Simulation summary

Zr2O(PO4)2 (Cmce) / r2SCAN / rms displacement along one axis (O, 0 K) 6.0 pm / rms displacement along one axis (O, 300 K) 9.5 pm / rms displacement along one axis (P, 0 K) 3.8 pm / rms displacement along one axis (P, 300 K) 6.1 pm / rms displacement along one axis (Zr, 0 K) 3.2 pm / rms displacement along one axis (Zr, 300 K) 6.1 pm
sodalite-type Cd4Al6O12Te / r2SCAN / rms displacement along one axis (Te, 0 K) 4.0 pm / rms displacement along one axis (Te, 300 K) 10.2 pm
ordered Mg0.5Cd0.5Te (P3m1) / r2SCAN / rms displacement along one axis (Mg, 0 K) 6.4 pm / rms displacement along one axis (Mg, 300 K) 14.6 pm / rms displacement along one axis (Cd, 0 K) 4.9 pm / rms displacement along one axis (Cd, 300 K) 15.7 pm / rms displacement along one axis (Te, 0 K) 4.4 pm / rms displacement along one axis (Te, 300 K) 13.5 pm
Ca2CdAs2 (Cmc21) / r2SCAN / rms displacement along one axis (Ca, 0 K) 5.5 pm / rms displacement along one axis (Ca, 300 K) 11.2 pm / rms displacement along one axis (As, 0 K) 4.4 pm / rms displacement along one axis (As, 300 K) 9.9 pm / rms displacement along one axis (Cd, 0 K) 4.2 pm / rms displacement along one axis (Cd, 300 K) 10.4 pm